DFT-PBEsol gives AlHfN3Ti3 (P-6m2) a volume of the conventional unit cell (Z = 2) of 187.9 Å³.
DFT (r2SCAN) gives magnesium molybdate (P-1) a volume of the conventional unit cell of 156.8 Å³ and a number of atoms in the cell of 12.
r2SCAN+rVV10 predicts that CdSnO2 (P4/nmm) has a volume of the conventional unit cell (8 atoms) of 126.9 Å³ and a volume per atom of 15.86 Å³.
TM gives AuNi2PdSn8 (I4/mmm) a volume of the conventional unit cell (Z = 2) of 514.6 Å³.
rSCAN gives AsIn4P3 (P3m1) a volume of the conventional unit cell of 209.9 Å³ and a number of formula units Z of 1.
r2SCAN+rVV10 gives CsI4La (Cmc21) a volume of the conventional unit cell (24 atoms) of 1208 Å³.
SevenNet-l3i5+D3(BJ) (machine-learned potential) gives water (P42nm) a volume of the conventional unit cell of 37.06 Å³ and a number of atoms in the cell of 6.
SCAN gives AsPtSr (P63/mmc) a volume of the conventional unit cell (6 atoms) of 140.0 Å³.
DFT (r2SCAN) predicts that LiGeTaO5 (P21/c) has a volume of the conventional unit cell of 401.6 Å³ and a number of formula units Z of 4.
vdW-DF gives AlMg2NaSe4 (I-42m) a volume of the conventional unit cell (Z = 2) of 450.9 Å³ and a volume per atom of 28.18 Å³.
DFT (r2SCAN) predicts that CaMg5Sr6 (Cmmm) has a volume of the conventional unit cell (24 atoms) of 932.9 Å³ and a volume per atom of 38.87 Å³.
DFT (r2SCAN) predicts that MgSe4SiTl2 (I-42m) has a volume of the conventional unit cell of 432.0 Å³, a number of formula units Z of 2 and a volume per atom of 27.00 Å³.
SevenNet-0 (machine-learned potential) predicts that Ni2PdZn3 (P4/mmm) has a volume of the conventional unit cell (6 atoms) of 77.70 Å³ and a volume per atom of 12.95 Å³.
r2SCAN+rVV10 gives Ag2CdGeS4 (Pmn21) a volume of the conventional unit cell of 362.1 Å³, a number of formula units Z of 2 and a volume per atom of 22.63 Å³.
PBE+D3(BJ) predicts that 1T-SSeSn has a volume of the conventional unit cell of 72.12 Å³ and a number of atoms in the cell of 3.
DFT-PBE gives As12CuIr2LaMn (P-1) a volume of the conventional unit cell (17 atoms) of 318.8 Å³.
DFT (r2SCAN) gives barium monosilicide (Pnma) a volume of the conventional unit cell of 250.3 Å³ and a number of formula units Z of 4.
DFT-PBEsol gives Ge2La3Pt4 (C2/m) a volume of the conventional unit cell (Z = 2) of 397.2 Å³.
DFT-PBEsol predicts that barium hexafluoroplumbate (R-3) has a volume of the conventional unit cell (hexagonal axes) of 360.9 Å³ and a number of formula units Z of 3.
DFT-PBE gives HfO8TiW2 (P1) a volume of the conventional unit cell of 129.2 Å³, a number of atoms in the cell of 12 and a volume per atom of 10.77 Å³.
SOGGA gives Ni2PtTi (P4/mmm) a volume of the conventional unit cell of 49.56 Å³ and a number of formula units Z of 1.
PET-MAD-S 1.6 (machine-learned potential) predicts that Bi2MgO6Sn (Cm) has a volume of the conventional unit cell (20 atoms) of 276.6 Å³ and a volume per atom of 13.83 Å³.
DFT (r2SCAN) predicts that IrNi3Si5Ti3 (R3m) has a volume of the conventional unit cell (hexagonal axes) of 530.0 Å³, a number of formula units Z of 3 and a volume per atom of 14.72 Å³.
DFT-PBEsol predicts that Al4AsN2P (I-42m) has a volume of the conventional unit cell (16 atoms) of 242.7 Å³.